Simulation summary

the Li-Ni-Sn compound LiNi4Sn5 (P-6m2) was studied in r2SCAN, where its volume of the unit cell equals 178.7 Å³ and its number of atoms in the cell equals 10.

LuAsO4 (I41/amd) was studied in PBEsol, where its unit-cell volume (Z = 4) equals 304.0 Å³.